Simulation summary

Q: What does r2SCAN give for CaZn3BiSb2Te in P-3m1?
A: The volume of the conventional unit cell (16 atoms) is 459.2 Å³.